First-principles data

We ran PBEsol on Pd₄Au₃ in Immm, No. 71 and found that its cell volume is 217.8 Å³ and its number of atoms in the cell is 14. We ran r2SCAN on Na₃TmHg₂Pb₂ in P4/mmm, No. 123 and found that its cell volume is 209.4 Å³, its number of formula units Z is 1 and its volume per atom is 26.17 Å³. We ran r²SCAN+U on PbNiSi2O6 in C2/c and found that its cell volume (40 atoms) is 469.2 Å³. When ScInGaN₃ in P3̄m1, No. 164 is calculated with PBE, the cell volume (12 atoms) is 137.2 Å³. We ran PBEsol on PtPdAgGa in P4mm, No. 99 and found that its cell volume is 59.84 Å³, its number of formula units Z is 1 and its volume per atom is 14.96 Å³. When K₂H₄PN in Pm, No. 6 is calculated with MACE-MPA-0+D3(BJ) (machine-learned potential), the cell volume is 131.9 Å³, the number of formula units Z is 1 and the volume per atom is 16.48 Å³. We ran HSE06 on Rb₂LiIrCl₆ in I4/m, No. 87 and found that its cell volume (20 atoms) is 495.6 Å³. We ran r2SCAN on Rh₃SnTe₅ in P2/m, No. 10 and found that its cell volume (Z = 2) is 425.3 Å³ and its volume per atom is 23.63 Å³. When D019 Mg₃Sn is calculated with PBE, the cell volume (8 atoms) is 182.6 Å³. When RbHSeO₃ in P1̄, No. 2 is calculated with r2SCAN, the cell volume (Z = 2) is 188.8 Å³ and the volume per atom is 15.73 Å³. When TaRhSn in P6₃mc, No. 186 is calculated with r2SCAN, the cell volume is 110.2 Å³, the number of atoms in the cell is 6 and the volume per atom is 18.36 Å³. We ran PBEsol on rock salt BaTe in Fm3̄m, No. 225 and found that its cell volume is 334.6 Å³, its number of formula units Z is 4 and its volume per atom is 41.83 Å³. We ran r²SCAN+rVV10 on YC₁₂I in P3, No. 143 and found that its cell volume (Z = 1) is 172.1 Å³ and its volume per atom is 12.29 Å³. When fcc Ag is calculated with PBE, the cell volume is 71.30 Å³ and the number of atoms in the cell is 4. We ran r2SCAN on TlNbWO6 in R3m and found that its cell volume (hexagonal axes) is 378.3 Å³ and its number of formula units Z is 3. We ran vdW-DF on RbKNa₂S₂ in P4mm, No. 99 and found that its cell volume is 171.8 Å³ and its number of formula units Z is 1. When AlSe in R3m, No. 160 is calculated with optB88-vdW, the cell volume (hexagonal axes) is 311.2 Å³ and the number of atoms in the cell is 12. When Mo₂Co₃Al in Cmmm, No. 65 is calculated with PBEsol, the cell volume (12 atoms) is 145.9 Å³. When ordered WGe₀.₅Si₁.₅ in Cmmm, No. 65 is calculated with PBEsol, the cell volume is 329.9 Å³ and the number of atoms in the cell is 24. We ran PET-MAD-S 1.6 (machine-learned potential) on Mg2Ag4SnGeSe8 in C2 and found that its cell volume is 851.0 Å³ and its number of formula units Z is 2. We ran r2SCAN on MnIr in Pmma, No. 51 and found that its cell volume is 54.70 Å³, its number of formula units Z is 2 and its volume per atom is 13.68 Å³. We ran r2SCAN on CaSi₁₀N₁₄ in P3m1, No. 156 and found that its cell volume (25 atoms) is 250.0 Å³. When CaFeSi₂ in P2₁/m, No. 11 is calculated with r2SCAN, the cell volume (8 atoms) is 137.3 Å³. When Ba₂NH in P3̄m1, No. 164 is calculated with PBEsol, the cell volume (Z = 1) is 88.41 Å³.